Computed values

Sr(111) on LaScO3(001) (orthorhombic perovskite structure)
functional: r2SCAN+rVV10
remark: this method failed a lab check: a work of adhesion's change between two substrates
angle of contact: 0 °